Computed values

Q: What does VASP (PBEsol with hybrid band edges) give for zinc-doped GaAs containing 30 mol% AlAs, with a dopant concentration of 10^19.65 cm⁻³, after growth in 10^−1 bar of hydrogen at 900 °C and anion share 0.6 followed by annealing at 400 °C?
A: The log10 of the p-type carrier density in 1/cm³ is 19.62, the log₁₀(compensating charge density/cm⁻³) is 18.15, the log10 of the solubility limit in cm⁻³ is 20.02 and the supersaturation expressed as a chemical potential difference is -0.119 eV.

Task: estimate the VASP (PBEsol) result for GaSb doped to 10^20.6 cm⁻³ with zinc, grown at 700 °C in 10^−1 bar of hydrogen with the anion chemical potential a fraction 0.66 of the way from the anion-poor to the anion-rich limit, and subsequently annealed at 400 °C.
Answer: log10 of the p-type carrier density in 1/cm³ 20.60

Task: estimate the VASP (PBEsol) result for ZnTe grown at 1000 °C (anion share 1) with Li at a doping level of 10^17.95 cm⁻³.
Answer: log10 of the p-type carrier density in 1/cm³ 19.50, log10 of the solubility limit in cm⁻³ 21.12 and supersaturation expressed as a chemical potential difference -0.929 eV

Q: What does VASP (PBEsol) give for GaP doped to 10^18.5 cm⁻³ with beryllium and grown at 480 °C in 10^0 bar of hydrogen with the anion chemical potential a fraction 0.8 of the way from the anion-poor to the anion-rich limit?
A: The log10 of the p-type carrier density in 1/cm³ is 18.41, the log₁₀(compensating charge density/cm⁻³) is 12.77, the log10 of the solubility limit in cm⁻³ is 18.61 and the supersaturation expressed as a chemical potential difference is -0.0361 eV.

Q: What does our DFT code (r2SCAN) give for hexagonal 4H-SiC with Al at a doping level of 10^19.25 cm⁻³ (growth conditions: 1870 °C, anion share 1)?
A: The log10 of the p-type carrier density in 1/cm³ is 18.49, the log₁₀(compensating charge density/cm⁻³) is 13.2 and the supersaturation expressed as a chemical potential difference is -0.937 eV.

Q: What does VASP (PBEsol) give for a solid solution of 10% CdTe in ZnTe, doped to 10^16.7 cm⁻³ with Cu and to 10^17.4 cm⁻³ with O (growth at 700 °C, anion share 0)?
A: The log10 of the p-type carrier density in 1/cm³ is 16.98, the acceptor binding energy is 0.0621 eV, the log₁₀(compensating charge density/cm⁻³) is 12.74, the log10 of the solubility limit in cm⁻³ is 17.80 and the supersaturation expressed as a chemical potential difference is 0.667 eV.

Task: estimate the DFT code (r2SCAN) result for GaAs grown at 600 °C (anion share 0.5) with Be at a doping level of 10^18.5 cm⁻³.
Answer: log10 of the p-type carrier density in 1/cm³ 18.50 and supersaturation expressed as a chemical potential difference -0.721 eV

Task: estimate the VASP (PBEsol with hybrid band edges) result for lithium-doped ZnTe containing 8 mol% MgTe, with a dopant concentration of 10^18.7 cm⁻³, after growth in 10^−2.5 bar of hydrogen at 925 °C and anion share 1 followed by annealing at 900 °C.
Answer: log10 of the p-type carrier density in 1/cm³ 18.11 and supersaturation expressed as a chemical potential difference -0.435 eV

Q: What does VASP (PBEsol with hybrid band edges) give for CuI grown at 350 °C (anion share 1) with Na at a doping level of 10^16 cm⁻³?
A: The log10 of the p-type carrier density in 1/cm³ is 19.48, the acceptor binding energy is 0.150 eV, the log₁₀(compensating charge density/cm⁻³) is 17.88 and the supersaturation expressed as a chemical potential difference is -0.158 eV.

Task: estimate the VASP (PBEsol with hybrid band edges) result for SnS grown at 670 °C (anion share 1) with Na at a doping level of 10^19.8 cm⁻³.
Answer: log10 of the p-type carrier density in 1/cm³ 19.95, log₁₀(compensating charge density/cm⁻³) 14.95, log10 of the solubility limit in cm⁻³ 20.51 and supersaturation expressed as a chemical potential difference -0.300 eV

Q: What does HSE (25% exact exchange, 33% in cubic BN) defect energies in mass action give for BAs with 10% BP, doped with 10^18.75 cm⁻³ Be, grown at 900 °C with anion share 0.25 and 10^−3 bar of hydrogen, annealed at 575 °C?
A: The log10 of the p-type carrier density in 1/cm³ is 18.73 and the supersaturation expressed as a chemical potential difference is -0.118 eV.

Q: What does VASP (PBEsol with hybrid band edges) give for WS$_2$ grown at 600 °C (anion share 0.1) with P at a doping level of 10^18 cm⁻³?
A: The log10 of the p-type carrier density in 1/cm³ is 16.49 and the supersaturation expressed as a chemical potential difference is 0.377 eV.

Q: What does VASP (PBEsol) give for a sample of CdTe grown at 400 °C (anion share 0.3) with 10^16.9 P and 10^17 Cl dopant atoms per cubic centimeter?
A: The log10 of the p-type carrier density in 1/cm³ is 15.29, the acceptor binding energy is 0.0498 eV, the log₁₀(compensating charge density/cm⁻³) is 17 and the supersaturation expressed as a chemical potential difference is -0.00860 eV.

Task: estimate the VASP (PBEsol) result for GaSb grown at 500 °C (anion share 0.8) with Be at a doping level of 10^18.33 cm⁻³.
Answer: log10 of the p-type carrier density in 1/cm³ 18.82, log₁₀(compensating charge density/cm⁻³) 12.34, log10 of the solubility limit in cm⁻³ 20.32 and supersaturation expressed as a chemical potential difference -0.608 eV

Task: estimate the VASP (PBEsol with hybrid band edges) result for MoSe$_2$ grown at 1100 °C (anion share 1) with Nb at a doping level of 10^20.67 cm⁻³.
Answer: log10 of the p-type carrier density in 1/cm³ 20.67, acceptor binding energy 0.147 eV, log10 of the solubility limit in cm⁻³ 20.45 and supersaturation expressed as a chemical potential difference 0.167 eV

Task: estimate the DFT code (r2SCAN) result for MoS$_2$ grown at 700 °C (anion share 0.3) with Nb at a doping level of 10^19 cm⁻³.
Answer: log10 of the p-type carrier density in 1/cm³ 18.46, log10 of the solubility limit in cm⁻³ 20.13 and supersaturation expressed as a chemical potential difference -0.513 eV